Computed values

[r2SCAN+D3(BJ)] xenon difluoride (XeF2) (I4/mmm): V/N = 20.9 Å³/atom
[DFT (r2SCAN)] Rb2GeO2S (P-1): E_above_hull = 14 meV/atom, crystal binding energy relative to isolated atoms = 3.98 eV atom⁻¹, mass per unit volume = 3.62 g/cm³
[r2SCAN+U] Sr2CuOsO6 (I4/m): imaginary part of the interband dielectric function at 0.5 eV = 2.6, imaginary part of the interband dielectric function at 0.75 eV = 0.35, imaginary part of the interband dielectric function at 1 eV = 0.57, imaginary part of the interband dielectric function at 1.25 eV = 2.4, imaginary part of the interband dielectric function at 1.5 eV = 1.2, imaginary part of the interband dielectric function at 2 eV = 0.85
[DFT (r2SCAN)] Heusler LiRhGa2: elastic modulus c11 = 141 GPa, elastic modulus c12 = 118 GPa, elastic modulus c44 = 90.1 GPa
[DFT (r2SCAN)] KPbIF2 (Cmcm): dNN(Pb–F) = 2.38 Å, dNN(K–F) = 2.65 Å, dNN(K–I) = 3.57 Å
[PET-OMAD-S (machine-learned potential)] SrBi2S6 (P-31m): V/N = 27.0 Å³/atom
[r2SCAN+rVV10] Ga2Te2S (Imm2): B0 = 31 GPa
[hybrid DFT (HSE06)] Fr4CuGaTe4 (I222): calculated minimum direct energy gap = 2.19 eV
[r2SCAN+rVV10] MnCr2Te4 (Fd-3m): Te 5p electron count per atom (filled states) = 4.6, centre of gravity of the occupied Te 5p states with respect to the Fermi energy = -3.27 eV
[DFT (r2SCAN)] Sc6IrO12 (R-3): V/N = 11.3 Å³/atom
[r2SCAN+U] Mn2ZrTaO8 (Cmmm) (remark: metallic, and in good metals electrons carry most of the heat): B/G = 2.09, longitudinal wave speed cL = 7.18 km/s, speed of sound (transverse waves) = 3.88 km/s, mean sound speed = 4.33 km/s, TD = 577 K, minimum phonon thermal conductivity = 1.7 W/mK
[r2SCAN+rVV10] C3H2CuN7 (P21/c): exfoliation energy per unit area = 54.9 meV/Å^2, energy of exfoliation = 68 meV/atom, ionisation energy of the monolayer = 3.48 eV, electron affinity of the monolayer = 1.49 eV